[LDA] Ag2HgGeSe2Te2 (Fmm2): cell volume = 893.0 Å³, number of formula units Z = 4
[PBEsol] Ag₃BiTe₄ (I4̄2m): unit cell volume (16 atoms) = 523.0 Å³
[PBEsol] Pb3SiGe4 (Amm2): unit-cell volume = 460.0 Å³, number of formula units Z = 2, volume per atom = 28.75 Å³
[rev-vdW-DF2] Hf₂Sn₃Te₁₀ (P3̄m1): unit cell volume = 469.3 Å³, number of formula units Z = 1
[r2SCAN+U] Cs₂Cu₃MnF₁₂ (R3̄m): cell volume (hexagonal axes, 54 atoms) = 838.1 Å³
[rev-vdW-DF2] B2 HfCo (Pm3̄m): unit-cell volume (2 atoms) = 30.49 Å³, volume per atom = 15.24 Å³
[r2SCAN] LaTi₂TaO₈ (I4̄m2): cell volume = 316.1 Å³, number of atoms in the cell = 24
[r2SCAN] changchengite (IrBiS): volume of the conventional unit cell = 236.6 Å³, number of formula units Z = 4
[r2SCAN] ZrTaC₂ (R3̄m): cell volume (hexagonal axes) = 143.8 Å³, number of atoms in the cell = 12, volume per atom = 11.98 Å³
[r2SCAN+rVV10] C₄H₁₆Cl₆N₂Ti (Pnnm): unit cell volume (58 atoms) = 700.6 Å³, volume per atom = 12.08 Å³
[HSE06] Pt₂SeS (P4̄m2): cell volume V = 80.36 Å³, number of formula units Z = 1, volume per atom = 20.09 Å³
[r2SCAN+rVV10] WTe₂ (P6₃mc): unit cell volume (Z = 2) = 153.4 Å³
[r2SCAN] BaSrEuBiO6 (P-1): unit-cell volume = 315.6 Å³, number of formula units Z = 2, volume per atom = 15.78 Å³
[PBEsol] CdB₁₄As₄P₁₂ (P4̄2m): cell volume V (31 atoms) = 406.1 Å³, volume per atom = 13.10 Å³
[SevenNet-l3i5 (machine-learned potential)] Mn₈Ge (I4/mmm): volume of the unit cell (18 atoms) = 200.6 Å³
[PET-OMat-S (machine-learned potential)] clinoenstatite (MgSiO3) (P21/c): unit cell volume = 432.5 Å³, number of atoms in the cell = 40